With r2SCAN, we obtain for PtAl6Si2 (space group P-62m) a volume of the conventional unit cell of 144.6 Å³ and a number of formula units Z of 1.
With PBE, we obtain for SnTiReTe6 (space group Cm) a conventional cell volume (Z = 2) of 554.9 Å³ and a volume per atom of 30.83 Å³.
Calculations on SnZnMgO₄ (space group Imma, no. 74) with PBEsol yield a cell volume of 321.8 Å³, a number of formula units Z of 4 and a volume per atom of 11.49 Å³.
Calculations on wurtzite SiGe with vdW-DF-cx yield a unit-cell volume (4 atoms) of 86.86 Å³.
Calculations on WCo5 (space group P-62m) with PBEsol yield a volume of the unit cell of 65.46 Å³ and a number of atoms in the cell of 6.
With r2SCAN, we obtain for AuAc₃O₆ (space group P2/m, no. 10) a conventional cell volume of 170.1 Å³ and a number of formula units Z of 1.
With r2SCAN, we obtain for BaIn5 (space group P6/mmm) a conventional cell volume (6 atoms) of 177.4 Å³.
Calculations on Pb6S5Se (space group P-6m2) with PW91 yield a unit cell volume of 406.0 Å³ and a number of formula units Z of 1.
With r2SCAN, we obtain for SnHf₃O₈ (space group Cmmm, no. 65) a unit cell volume (24 atoms) of 257.0 Å³.
With PBEsol, we obtain for Al₃GaIn₃P₇ (space group R3m, no. 160) a unit cell volume (hexagonal axes, Z = 3) of 943.0 Å³.
With HSE06, we obtain for Ru₃WN₄ (space group Cmm2, no. 35) a unit-cell volume (Z = 2) of 181.1 Å³ and a volume per atom of 11.32 Å³.
With r2SCAN, we obtain for PtCo₂Te₆ (space group P3̄1m, no. 162) a conventional cell volume (Z = 1) of 217.5 Å³.